Ta₃Ni₈Al (R3m) was studied in PBEsol, where its unit-cell volume (hexagonal axes, 36 atoms) equals 441.7 Å³.

NaBe₂Ni₇ScAl₁₂O₃₆ (P6̄) was studied in r²SCAN, where its cell volume V (59 atoms) equals 546.3 Å³.

Sc₄Ru (I4/m) was studied in r²SCAN, where its cell volume equals 216.6 Å³ and its number of formula units Z equals 2.

Ti₆HfIn (Amm2) was studied in PET-OMat-S (machine-learned potential), where its cell volume V equals 296.5 Å³, its number of atoms in the cell equals 16 and its volume per atom equals 18.53 Å³.

Within PET-OMat-S (machine-learned potential), Ga₂AlNP₂ (Imm2) is found to have a volume of the conventional unit cell (Z = 2) of 205.4 Å³ and a volume per atom of 17.12 Å³.

AgIn (C2/m) was studied in r²SCAN, where its cell volume V (4 atoms) equals 84.39 Å³.

Within LDA, dihafnium silicide (I4/mcm) is found to have a cell volume V (Z = 4) of 213.0 Å³.

Within r²SCAN, orthorhombic YPdAl is found to have a conventional cell volume of 237.8 Å³, a number of atoms in the cell of 12 and a volume per atom of 19.82 Å³.

Within r2SCAN+rVV10, Nd₅ErS₈ (I4̄) is found to have a unit cell volume of 613.2 Å³ and a number of atoms in the cell of 28.

wurtzite InAs (P63mc) was studied in PBEsol, where its cell volume equals 112.5 Å³ and its number of formula units Z equals 2.

KLaTcO4 (Cmcm) was studied in r²SCAN, where its cell volume V equals 392.0 Å³ and its number of formula units Z equals 4.

Rb2TeO4 (I4/mmm) was studied in PBEsol, where its volume of the conventional unit cell (14 atoms) equals 226.0 Å³.

Li₃Ag₆Au₂ (C2/m) was studied in r²SCAN, where its unit cell volume (Z = 2) equals 363.2 Å³ and its volume per atom equals 16.51 Å³.

MoW₄ (C2/m) was studied in EAM (force field), where its unit-cell volume equals 158.7 Å³ and its number of formula units Z equals 2.

Hg2SSe (P-4m2) was studied in PBEsol, where its volume of the conventional unit cell equals 216.4 Å³, its number of atoms in the cell equals 8 and its volume per atom equals 27.06 Å³.

Al₅As₃P₂ (R3m) was studied in MACE-MPA-0 (machine-learned potential), where its unit cell volume (hexagonal axes) equals 666.7 Å³ and its number of formula units Z equals 3.